Simulation summary

| crystal | symmetry | case | functional | average lateral strain [%] |
|---|---|---|---|---|
| layered lithium cobalt oxide | R3̄m, no. 166 | +3.6% [11̄00] uniaxial strain | r²SCAN | -0.753 |
| In₃N₂P | P3m1, no. 156 | +2% [112̄0] uniaxial strain | r²SCAN | -0.617 |